Simulation summary

Na2MgZnSb2 (space group Ibam) / HSE06 / calculated band gap: 0.97 eV